Calculated properties

Formula & Symmetry & Case & Functional & Remark & Result \\
\hline
CdSHCl & P6$_3$mc & - & r2SCAN+rVV10 & - & density 3.73 g/cm^3; E$_{hull}$ (compound itself excluded from the hull) 48 meV per atom; E$_{coh}$ per atom 2.78 eV atom⁻¹ \\
In$_3$BiTe$_6$ & P2$_1$/m & interstitial tellurium (Te$_{\mathrm{i}}$), in the growth that favours it most & r2SCAN+rVV10 with HSE06 band edges & further charges may be stable & defect formation energy at mid-gap 0.65 eV \\
Sb$_3$TeCl$_7$ & Cm & - & r2SCAN+rVV10 & - & Sb 5s electron count per atom (filled states) 1.9; VBM-referenced center of mass of the occupied Sb 5s partial DOS -7.71 eV; Sb 5p electron count per atom (filled states) 2.2; Te 5s electron count per atom (filled states) 1.9; VBM-referenced center of mass of the occupied Te 5s partial DOS -10.23 eV; Te 5p electron count per atom (filled states) 4.1 \\
Mg$_2$TeSe & Cm & - & r2SCAN+rVV10 and r2SCAN & signs depend on the cell's orientation & piezoelectric constant d31 2.1 pC/N; piezoelectric constant d32 -4.1 pC/N; piezoelectric constant d33 2.1 pC/N; piezoelectric constant d35 -5.5 pC/N \\